Simulation summary

Calculations on Mg(XeF2)2(AsF6)2 (Pbam) with r2SCAN+rVV10 and r2SCAN yield a conduction-band Fröhlich electron–phonon coupling constant of 11.5, a hole Fröhlich parameter α$_{h}$ of 15.9 and an averaged LO-phonon energy E$_{LO}$ of 40 meV. Calculations on the XPS Cu 2p signal of BaCu$_{3}$O$_{4}$ (Cmmm) (reference: copper, in space group 225) with DFT (r2SCAN) (remark: Divalent Cu's line probably comes out about 2 eV too low, so even the shift's sign may be wrong) yield an initial-state core-level shift of 0.14 eV.